DFT results

amorphous Zr65Ta29Hf6 oxide
functional: r2SCAN+rVV10
remark: a learned potential made the glass
harmonic vibrational heat capacity per unit mass at 500 K: 0.445 J/(g K)
harmonic vibrational heat capacity per unit mass at 600 K: 0.460 J/(g K)